At the DFT-r2SCAN level, GdIr3B2 (space group P6/mmm) (remark: the magnetic order is undecided) shows a magnetic moment of 0.00 μB/formula unit.
At the r2SCAN+rVV10 level, Ti3Au2ZnGa6 (space group P4/mmm) shows a net moment per formula unit of 0.00 μB.
At the RPBE level, L10 PdFe (space group P4/mmm) shows a total spin moment per formula unit of 3.40 μB.
According to DFT-HSE06, HfMn2Zn3 (space group P4/mmm) has a magnetic moment of 0.00 μB per formula unit.